Calculated properties

[r²SCAN] tetragonal Li₂FeAgAs₂ [#115]: crystal density = 5.20 g/cm³, energy above the lowest-energy combination of other phases = 72 meV per atom, cohesive energy (E_coh) = 3.10 eV per atom
[r2SCAN+rVV10] tetragonal KVBr₆ [#82]: crystal density = 3.82 g/cm³, energy above the lowest-energy combination of other phases = 69 meV per atom, cohesive energy (E_coh) = 2.87 eV per atom
[PBE] LuFe2Co2 [I4/mmm]: crystal density = 9.15 g/cm³, energy above the lowest-energy combination of other phases = 89 meV per atom, cohesive energy (E_coh) = 4.89 eV per atom, electronic DOS g(E_F) = 0.71 per eV per atom
[r²SCAN] orthorhombic Gd₆Ni₂Sn [#71]: crystal density = 8.28 g/cm³, energy above the lowest-energy combination of other phases = 67 meV per atom, cohesive energy (E_coh) = 4.42 eV per atom, electronic DOS g(E_F) = 0.84 per eV per atom
[r²SCAN] cubic NaSr₂Cd [#225]: crystal density = 3.44 g/cm³, energy above the lowest-energy combination of other phases = 55 meV per atom, cohesive energy (E_coh) = 1.56 eV per atom, electronic DOS g(E_F) = 1.15 per eV per atom
[r²SCAN] LaPdAs [P63/mmc]: crystal density = 7.90 g/cm³, energy above the lowest-energy combination of other phases = -51 meV per atom, cohesive energy (E_coh) = 5.03 eV per atom, electronic DOS g(E_F) = 0.12 per eV per atom
[PBE] rhombohedral TiNi₃ [#166]: crystal density = 7.90 g/cm³, energy above the lowest-energy combination of other phases = 4 meV per atom, cohesive energy (E_coh) = 5.37 eV per atom, electronic DOS g(E_F) = 0.28 per eV per atom
[r2SCAN+rVV10] monoclinic Rb₃CrMn₂P₃ [#12]: crystal density = 3.93 g/cm³, cohesive energy (E_coh) = 3.21 eV per atom, electronic DOS g(E_F) = 0.194 per eV per atom
[r2SCAN+rVV10] trigonal MgMnVSe₃ [#156]: crystal density = 5.20 g/cm³, energy above the lowest-energy combination of other phases = 50 meV per atom, cohesive energy (E_coh) = 4.16 eV per atom
[r2SCAN+rVV10] Na2Eu3 [C2/m]: crystal density = 4.12 g/cm³, cohesive energy (E_coh) = 1.85 eV per atom, electronic DOS g(E_F) = 0.809 per eV per atom
[r2SCAN+U] Ba4CaMn2MoO12 [R3m]: crystal density = 5.70 g/cm³, energy above the lowest-energy combination of other phases = 11 meV per atom
[r²SCAN] orthorhombic BeAuF₃ [#24]: crystal density = 6.56 g/cm³, cohesive energy (E_coh) = 4.29 eV per atom
[r²SCAN] monoclinic Al₂SiO₅ [#15]: crystal density = 3.99 g/cm³, energy above the lowest-energy combination of other phases = 85 meV per atom, cohesive energy (E_coh) = 6.38 eV per atom; vs expt.: Al2SiO5 (andalusite, Pnnm): density = 3.2 g/cm³ (293 K)
[r2SCAN+rVV10] tetragonal BeAl₂S₄ [#121]: crystal density = 2.39 g/cm³, energy above the lowest-energy combination of other phases = -1 meV per atom, cohesive energy (E_coh) = 4.64 eV per atom
[r²SCAN] cubic KW₂O₆ [#227]: crystal density = 6.14 g/cm³, energy above the lowest-energy combination of other phases = 89 meV per atom, cohesive energy (E_coh) = 6.05 eV per atom, electronic DOS g(E_F) = 0.52 per eV per atom
[r2SCAN+U] orthorhombic LiFeF₄ [#65]: crystal density = 3.55 g/cm³, energy above the lowest-energy combination of other phases = 15 meV per atom